compound  symmetry  theory  result
Ag5 Ir2 La4  P2/m  r2SCAN  g(E_F) 0.44 per eV per atom
Cs1 Li3 S12 Ta4  Im-3  r2SCAN  heat of formation -1.15 eV per atom